We ran DFT (r2SCAN) on Sc4MgIr2Zn (R-3m) and found that its plasma frequency is 3.38 eV, its rms Fermi velocity is 3.63 ×10⁵ m/s, its resistivity times mean free path is 16.2 ×10⁻¹⁶ Ω m², its lowest plasma frequency is 3.35 eV, its highest plasma frequency is 3.39 eV and its resistivity times mean free path along best axis is 15.6 ×10⁻¹⁶ Ω m².
When Ir₄Sr₂GeAs₃ (P4̄m2, No. 115) is calculated with DFT (r2SCAN), the plasma frequency is 3.57 eV, the rms Fermi velocity is 5.32 ×10⁵ m/s, the resistivity times mean free path is 21.4 ×10⁻¹⁶ Ω m², the lowest plasma frequency is 1.91 eV, the highest plasma frequency is 4.16 eV and the resistivity times mean free path along best axis is 15.8 ×10⁻¹⁶ Ω m².
When LiNbPt6 (P4/mmm) is calculated with DFT (r2SCAN), the plasma frequency is 4.33 eV, the rms Fermi velocity is 4.01 ×10⁵ m/s, the resistivity times mean free path is 11.6 ×10⁻¹⁶ Ω m², the lowest plasma frequency is 3.71 eV, the highest plasma frequency is 4.61 eV and the resistivity times mean free path along best axis is 10.6 ×10⁻¹⁶ Ω m².
When Bi₂CdEu (I4/mmm, No. 139) is calculated with r2SCAN+rVV10, the plasma frequency is 2.81 eV, the rms Fermi velocity is 4.01 ×10⁵ m/s, the resistivity times mean free path is 33.0 ×10⁻¹⁶ Ω m², the lowest plasma frequency is 0.97 eV, the highest plasma frequency is 3.37 eV and the resistivity times mean free path along best axis is 24.6 ×10⁻¹⁶ Ω m².
We ran DFT (r2SCAN) on ZnCo₂Nb (P4/mmm, No. 123) and found that its plasma frequency is 3.34 eV, its rms Fermi velocity is 3.35 ×10⁵ m/s, its resistivity times mean free path is 16.0 ×10⁻¹⁶ Ω m², its lowest plasma frequency is 3.17 eV, its highest plasma frequency is 3.42 eV and its resistivity times mean free path along best axis is 15.5 ×10⁻¹⁶ Ω m².
We ran DFT (r2SCAN) on Ga₂Ag₃Ba (C2/m, No. 12) and found that its plasma frequency is 3.71 eV, its rms Fermi velocity is 4.90 ×10⁵ m/s, its resistivity times mean free path is 19.1 ×10⁻¹⁶ Ω m², its lowest plasma frequency is 2.87 eV, its highest plasma frequency is 4.52 eV and its resistivity times mean free path along best axis is 13.5 ×10⁻¹⁶ Ω m².
We ran DFT (r2SCAN) on GaYSr (Cmcm, No. 63) and found that its plasma frequency is 2.13 eV, its rms Fermi velocity is 3.13 ×10⁵ m/s, its resistivity times mean free path is 39.4 ×10⁻¹⁶ Ω m², its lowest plasma frequency is 0.45 eV, its highest plasma frequency is 2.70 eV and its resistivity times mean free path along best axis is 23.4 ×10⁻¹⁶ Ω m².
We ran DFT (r2SCAN) on CoFe₃ (P4/nmm, No. 129) and found that its plasma frequency is 6.04 eV, its rms Fermi velocity is 6.53 ×10⁵ m/s, its resistivity times mean free path is 10.9 ×10⁻¹⁶ Ω m², its lowest plasma frequency is 6.03 eV, its highest plasma frequency is 6.06 eV and its resistivity times mean free path along best axis is 9.97 ×10⁻¹⁶ Ω m².
When Ta2IrS6 (C2/m) is calculated with r2SCAN+rVV10, the plasma frequency is 2.29 eV, the rms Fermi velocity is 5.27 ×10⁵ m/s, the resistivity times mean free path is 49.5 ×10⁻¹⁶ Ω m², the lowest plasma frequency is 0.30 eV, the highest plasma frequency is 3.92 eV and the resistivity times mean free path along best axis is 16.9 ×10⁻¹⁶ Ω m².
We ran DFT (r2SCAN) on GaPdRh₂Sc₄ (R3̄m, No. 166) and found that its plasma frequency is 4.82 eV, its rms Fermi velocity is 5.66 ×10⁵ m/s, its resistivity times mean free path is 12.6 ×10⁻¹⁶ Ω m², its lowest plasma frequency is 4.60 eV, its highest plasma frequency is 4.93 eV and its resistivity times mean free path along best axis is 12.1 ×10⁻¹⁶ Ω m².
When KYbS2 (R-3m) is calculated with DFT (r2SCAN), the plasma frequency is 0.75 eV, the rms Fermi velocity is 1.05 ×10⁵ m/s, the resistivity times mean free path is 131 ×10⁻¹⁶ Ω m², the lowest plasma frequency is 0.26 eV, the highest plasma frequency is 0.90 eV and the resistivity times mean free path along best axis is 93.8 ×10⁻¹⁶ Ω m².
We ran r2SCAN+U on Co₂Ag₂F₇ (I4₁/amd, No. 141) and found that its plasma frequency is 0.66 eV, its rms Fermi velocity is 0.71 ×10⁵ m/s, its resistivity times mean free path is 89.5 ×10⁻¹⁶ Ω m², its lowest plasma frequency is 0.56 eV, its highest plasma frequency is 0.71 eV and its resistivity times mean free path along best axis is 81.9 ×10⁻¹⁶ Ω m².
We ran DFT (r2SCAN) on ScCoPdAl (F-43m) and found that its plasma frequency is 4.02 eV, its rms Fermi velocity is 5.15 ×10⁵ m/s and its resistivity times mean free path is 16.7 ×10⁻¹⁶ Ω m².
When Al₅Ir₂Y (Immm, No. 71) is calculated with DFT (r2SCAN), the plasma frequency is 4.82 eV, the rms Fermi velocity is 6.03 ×10⁵ m/s, the resistivity times mean free path is 13.9 ×10⁻¹⁶ Ω m², the lowest plasma frequency is 4.33 eV, the highest plasma frequency is 5.30 eV and the resistivity times mean free path along best axis is 11.4 ×10⁻¹⁶ Ω m².
When Ni₁₂Fe₃Si (P4/mmm, No. 123) is calculated with DFT (r2SCAN), the plasma frequency is 4.48 eV, the rms Fermi velocity is 3.65 ×10⁵ m/s, the resistivity times mean free path is 12.4 ×10⁻¹⁶ Ω m², the lowest plasma frequency is 4.06 eV, the highest plasma frequency is 4.68 eV and the resistivity times mean free path along best axis is 11.2 ×10⁻¹⁶ Ω m².
We ran DFT (r2SCAN) on Nb₅Sc (Cmmm, No. 65) and found that its plasma frequency is 5.18 eV, its rms Fermi velocity is 3.94 ×10⁵ m/s, its resistivity times mean free path is 7.86 ×10⁻¹⁶ Ω m², its lowest plasma frequency is 4.62 eV, its highest plasma frequency is 5.86 eV and its resistivity times mean free path along best axis is 6.04 ×10⁻¹⁶ Ω m².
When Pd2PTe2 (P63/mmc) is calculated with r2SCAN+rVV10, the plasma frequency is 4.97 eV, the rms Fermi velocity is 6.24 ×10⁵ m/s, the resistivity times mean free path is 13.2 ×10⁻¹⁶ Ω m², the lowest plasma frequency is 4.87 eV, the highest plasma frequency is 5.16 eV and the resistivity times mean free path along best axis is 12.5 ×10⁻¹⁶ Ω m².
When YLa₂Sb₃ (C2/m, No. 12) is calculated with r2SCAN+rVV10, the plasma frequency is 1.40 eV, the rms Fermi velocity is 5.14 ×10⁵ m/s, the resistivity times mean free path is 132 ×10⁻¹⁶ Ω m², the lowest plasma frequency is 1.39 eV, the highest plasma frequency is 1.41 eV and the resistivity times mean free path along best axis is 130 ×10⁻¹⁶ Ω m².
We ran DFT (r2SCAN) on PdCo₂ (I4/mmm, No. 139) and found that its plasma frequency is 6.90 eV, its rms Fermi velocity is 5.31 ×10⁵ m/s, its resistivity times mean free path is 6.80 ×10⁻¹⁶ Ω m², its lowest plasma frequency is 6.60 eV, its highest plasma frequency is 7.05 eV and its resistivity times mean free path along best axis is 6.15 ×10⁻¹⁶ Ω m².
When GaAg₄Sc₅ (P4/mmm, No. 123) is calculated with DFT (r2SCAN), the plasma frequency is 4.13 eV, the rms Fermi velocity is 4.35 ×10⁵ m/s, the resistivity times mean free path is 13.3 ×10⁻¹⁶ Ω m², the lowest plasma frequency is 3.15 eV, the highest plasma frequency is 4.54 eV and the resistivity times mean free path along best axis is 11.5 ×10⁻¹⁶ Ω m².
When GaTa₄Ge (P4/mcc, No. 124) is calculated with DFT (r2SCAN), the plasma frequency is 3.42 eV, the rms Fermi velocity is 3.96 ×10⁵ m/s, the resistivity times mean free path is 17.4 ×10⁻¹⁶ Ω m², the lowest plasma frequency is 2.23 eV, the highest plasma frequency is 5.01 eV and the resistivity times mean free path along best axis is 8.51 ×10⁻¹⁶ Ω m².
When Sr4CaTa3O12 (Im-3m) is calculated with DFT (r2SCAN), the plasma frequency is 2.26 eV, the rms Fermi velocity is 3.23 ×10⁵ m/s and the resistivity times mean free path is 32.6 ×10⁻¹⁶ Ω m².
When Pd₂Se₃ (C2/m, No. 12) is calculated with DFT (r2SCAN), the plasma frequency is 2.72 eV, the rms Fermi velocity is 4.23 ×10⁵ m/s, the resistivity times mean free path is 30.6 ×10⁻¹⁶ Ω m², the lowest plasma frequency is 2.45 eV, the highest plasma frequency is 3.17 eV and the resistivity times mean free path along best axis is 23.6 ×10⁻¹⁶ Ω m².
We ran DFT (r2SCAN) on Ga₂Zn₂V₅ (C2/m, No. 12) and found that its plasma frequency is 2.07 eV, its rms Fermi velocity is 1.92 ×10⁵ m/s, its resistivity times mean free path is 24.3 ×10⁻¹⁶ Ω m², its lowest plasma frequency is 1.34 eV, its highest plasma frequency is 2.74 eV and its resistivity times mean free path along best axis is 14.7 ×10⁻¹⁶ Ω m².